Q: What does r2SCAN meta-GGA give for HfMo3N4 [C2/m]?
A: The conventional cell volume is 167.6 Å³, the number of atoms in the cell is 16 and the volume per atom is 10.47 Å³.

Q: What does DFT (PBEsol) give for FeCoNi [Pmm2]?
A: The conventional cell volume (6 atoms) is 63.98 Å³ and the volume per atom is 10.66 Å³.

Task: estimate the DFT (PBEsol) result for VZrTi2N4 [C2/m].
Answer: volume of the unit cell 156.6 Å³, number of formula units Z 2 and volume per atom 9.786 Å³

Task: estimate the DFT (PBEsol) result for monoclinic hafnium oxide [P21/c].
Answer: unit cell volume 135.4 Å³ and number of formula units Z 4

Q: What does r2SCAN meta-GGA give for La5Si3N9 [Cmce]?
A: The conventional cell volume (Z = 8) is 1957 Å³.

Q: What does DFT (PBEsol) give for Sn3Si [P-6m2]?
A: The unit cell volume is 244.5 Å³ and the number of formula units Z is 2.

Q: What does PET-OMat-S (machine-learned potential) give for AgTeI [C2/m]?
A: The unit-cell volume (12 atoms) is 414.3 Å³ and the volume per atom is 34.52 Å³.

Task: estimate the DFT (PBE) result for ZnIn2HfO6 [P-6m2].
Answer: cell volume V 132.4 Å³ and number of formula units Z 1

Q: What does r²SCAN+rVV10 give for Bi10Se3 [R-3m]?
A: The volume of the conventional unit cell (hexagonal axes, 39 atoms) is 1296 Å³.

Q: What does r2SCAN meta-GGA give for Sc2Cu8Be9 [R-3m]?
A: The unit cell volume (hexagonal axes) is 620.2 Å³ and the number of atoms in the cell is 57.

Task: estimate the r²SCAN+rVV10 result for HgCd3Te4 [P-43m].
Answer: cell volume V 277.0 Å³, number of formula units Z 1 and volume per atom 34.63 Å³

Q: What does r²SCANh give for Zn8Ge4Si4AsP15 [P1]?
A: The cell volume V (32 atoms) is 624.3 Å³.

Task: estimate the MACE-MPA-0 (machine-learned potential) result for CdSiAsP [I212121].
Answer: conventional cell volume (16 atoms) 371.3 Å³ and volume per atom 23.21 Å³

Q: What does PET-MAD-S 1.6 (machine-learned potential) give for Lu3GaC2F4 [Cm]?
A: The unit cell volume (20 atoms) is 287.8 Å³.

Q: What does revTPSS give for MgSO4 (magnesium sulfate) [I-4]?
A: The unit cell volume is 211.4 Å³, the number of formula units Z is 2 and the volume per atom is 17.62 Å³.

Task: estimate the r2SCAN meta-GGA result for CuRe2Co3Si3 [Amm2].
Answer: unit cell volume 214.9 Å³ and number of formula units Z 2

Task: estimate the r2SCAN meta-GGA result for CaV2O6 (calcium metavanadate) [C2/m].
Answer: cell volume 255.1 Å³ and number of formula units Z 2

Q: What does r2SCAN meta-GGA give for TiTaFeB2 [Cmmm]?
A: The cell volume V is 215.6 Å³ and the number of formula units Z is 4.

Q: What does DFT (PBEsol) give for Ag3CuNi2Sn2 [Pm]?
A: The conventional cell volume is 124.1 Å³ and the number of formula units Z is 1.

Q: What does r2SCAN meta-GGA give for CaDy16HfSe8S19 [Cm]?
A: The volume of the unit cell (Z = 2) is 2447 Å³ and the volume per atom is 27.19 Å³.

Task: estimate the r²SCAN+D4 result for CaZn2Sb2 [P-3m1].
Answer: conventional cell volume (Z = 1) 125.6 Å³

Q: What does r²SCAN+rVV10 give for BaSnF4 (barium tetrafluorostannate) [P4/nmm]?
A: The volume of the conventional unit cell (12 atoms) is 200.8 Å³ and the volume per atom is 16.73 Å³.

Task: estimate the DFT (PBEsol) result for Hf3N4 (hafnium(IV) nitride) [C2/m].
Answer: cell volume V 181.2 Å³, number of atoms in the cell 14 and volume per atom 12.94 Å³

Q: What does MACE-MPA-0 (machine-learned potential) give for Sr3Ga3Ge2TaO14 [P321]?
A: The unit cell volume is 325.4 Å³, the number of atoms in the cell is 23 and the volume per atom is 14.15 Å³.